formula	symmetry	system	theory	r2SCAN Ziman electron-phonon resistivity at 77 K, SOC-corrected where applicable [μΩ cm]
HfPtAl	P-62m	-	the Boltzmann equation for a metal (r2SCAN, scaled by Ziman's formula, with PBEsol's spin-orbit correction)	12.63
Ta2WTc	Fm-3m	spin-orbit: if heavy	the Boltzmann equation for a metal (r2SCAN, scaled by Ziman's formula, with PBEsol's spin-orbit correction)	0.77